First-principles data

At the r2SCAN meta-GGA level, Bi2K4O5 [P-1, No. 2] shows a second-order elastic constant C44 of 18.8 GPa, a second-order elastic constant C55 of 17.8 GPa, a second-order elastic constant C66 of 14.6 GPa, a second-order elastic constant C14 of -0.2 GPa, a second-order elastic constant C15 of 1.0 GPa and a second-order elastic constant C16 of 0.7 GPa. At the r2SCAN meta-GGA level, NiY4Se3 [Cmmm, No. 65] shows a second-order elastic constant C11 of 127 GPa, a second-order elastic constant C12 of 32.7 GPa, a second-order elastic constant C13 of 60.9 GPa, a second-order elastic constant C22 of 141 GPa, a second-order elastic constant C23 of 34.8 GPa and a second-order elastic constant C33 of 122 GPa.